r2SCAN+U run on Bi2Co2Ga2O9 [Pbam] finished: unit cell volume = 367.5 Å³, number of atoms in the cell = 30